First-principles data

Crystal & Space group & Functional & Remark & Result \\
\hline
tetragonal Ba1 S1 Te2 & P$\bar{4}$2$_1$m & SevenNet-0 (machine-learned potential) & - & unit cell volume (8 atoms) 277.4 Å³; volume per atom 34.68 Å³ \\
triclinic Fe38 O39 & P$\bar{1}$ & r2SCAN+U & - & unit-cell volume 790.8 Å³; number of formula units Z 1; volume per atom 10.27 Å³ \\
monoclinic As1 Cl1 S1 & P2$_1$/m & HSE06+D3 & - & volume of the unit cell (6 atoms) 145.5 Å³ \\
hexagonal Ge1 Li1 Tl1 & P6$_3$mc & MACE-MPA-0 (machine-learned potential) & - & volume of the conventional unit cell 138.2 Å³; number of atoms in the cell 6; volume per atom 23.03 Å³ \\
cubic As1 Sb1 Zn3 & Pm$\bar{3}$m & vdW-DF-C09 & - & conventional cell volume 110.1 Å³; number of formula units Z 1; volume per atom 22.01 Å³ \\
tetragonal Ga5 Os1 U1 & P4/mmm & MACE-MPA-0 (machine-learned potential) & - & conventional cell volume 130.4 Å³; number of formula units Z 1; volume per atom 18.63 Å³ \\
D022 VPd3 & I4/mmm & HSE06 hybrid DFT & doubtful: the run may have ended in a false, metastable or unconverged electronic or spin state & conventional cell volume 116.2 Å³; number of atoms in the cell 8 \\
Hf2NbCN2 & I4mm & vdW-DF-cx & - & unit cell volume (12 atoms) 137.8 Å³ \\
cubic Cd2 Lu1 Y1 & Fm$\bar{3}$m & r2SCAN meta-GGA & - & unit cell volume 402.2 Å³; number of atoms in the cell 16 \\
monoclinic Al1 Nb2 O8 Sc1 & P2 & DFT (PBEsol) & - & unit cell volume 129.3 Å³; number of atoms in the cell 12 \\
monoclinic Cd3 Cl8 K2 & C2/m & r2SCAN+rVV10 & - & cell volume 739.7 Å³; number of formula units Z 2 \\
rhombohedral K2 O3 Sn2 & R$\bar{3}$m & DFT-LDA & - & volume of the unit cell (hexagonal axes) 417.7 Å³; number of atoms in the cell 21 \\
triclinic Mg2 Pb4 S5 Sn2 Te3 & P1 & r2SCAN meta-GGA & - & cell volume 466.3 Å³; number of formula units Z 1 \\
ilmenite-type ZnGeO$_3$ & - & DFT (PBE) & - & volume of the unit cell (hexagonal axes) 309.4 Å³; number of formula units Z 6 \\
tetragonal La3 N3 Ni1 & P4/mmm & r2SCAN meta-GGA & - & conventional cell volume (Z = 1) 122.9 Å³ \\
monoclinic ordered NbAs$_{0.125}$P$_{0.875}$ & C2 & PET-MAD-S 1.6 (machine-learned potential) & - & unit cell volume (32 atoms) 518.0 Å³ \\
cubic Laves phase SrIr$_2$ & - & DFT (PBEsol) & - & volume of the unit cell 447.3 Å³; number of formula units Z 8 \\
trigonal C2 Li1 Mg1 O3 Ta1 Ti2 & P3m1 & r2SCAN meta-GGA & - & unit cell volume (10 atoms) 102.1 Å³; volume per atom 10.21 Å³ \\
monoclinic Ge3 Ni4 Si1 & Pm & DFT (PBE) & - & unit cell volume 106.9 Å³; number of formula units Z 1 \\
orthorhombic Ir7 Nb5 & Pmm2 & r2SCAN meta-GGA & - & cell volume 187.3 Å³; number of atoms in the cell 12; volume per atom 15.60 Å³ \\
trigonal Cd1 Hg1 Mg1 S3 & P3m1 & DFT-LDA & - & conventional cell volume (6 atoms) 142.4 Å³ \\
Na3AuTe2 & I4132 & r2SCAN meta-GGA & - & volume of the conventional unit cell (48 atoms) 1457 Å³; volume per atom 30.36 Å³ \\
chalcopyrite CuInTe$_2$ & - & HSE06 hybrid DFT & - & conventional cell volume (16 atoms) 489.4 Å³ \\
monoclinic ordered In$_{0.25}$Ga$_{0.75}$P$_{0.25}$As$_{0.75}$ & Pm & SevenNet-l3i5 (machine-learned potential) & - & volume of the conventional unit cell 194.9 Å³; number of atoms in the cell 8 \\